* YHfN₂ (R3̄m): r2SCAN meta-GGA magnetic moment per atom 0.0 Bohr magnetons per atom
* BiOsSe (P2₁/c): r2SCAN meta-GGA ρ 12.37 g cm⁻³, formation energy with respect to competing phases 205 meV/atom, cohesion energy 4.34 eV/atom [lab value: density 12.54 g/cm³ (arsenopyrite type, 298 K, X-ray density)]
* KZnAs (P63/mmc): r²SCAN, of the electrons alone, at long wavelengths birefringence Δn 1.122, index of refraction 2.876
* MgZnO₂ (P3m1), +0.75% biaxial strain in the (0001) plane: DFT (PBEsol) Hill shear modulus 42.09 GPa, isotropic Young's modulus in the Voigt–Reuss–Hill (VRH) scheme 113.8 GPa, second-order elastic constant C11 196.0 GPa, second-order elastic constant C12 111.0 GPa, second-order elastic constant C13 99.06 GPa